SevenNet-0 (machine-learned potential) predicts that rutile vanadium dioxide has a conventional cell volume (6 atoms) of 61.98 Å³.